Calculations on AlGaPtO$_{5}$ in P$\bar{1}$ with DFT-r2SCAN yield a unit cell volume of 343.4 Å³, a number of atoms in the cell of 32 and a volume per atom of 10.73 Å³.
With DFT-r2SCAN, we obtain for Au$_{2}$BaSe$_{2}$ in I4$_{1}$/amd a unit cell volume of 597.8 Å³ and a number of atoms in the cell of 20.
With DFT-PBEsol, we obtain for NbMgO$_{3}$ in Pm$\bar{3}$m a unit cell volume (5 atoms) of 61.65 Å³.
With DFT-r2SCAN, we obtain for ZnCd$_{2}$Cu$_{4}$Ni$_{3}$Hf$_{2}$ in P6$_{3}$mc a unit cell volume of 334.6 Å³ and a number of atoms in the cell of 24.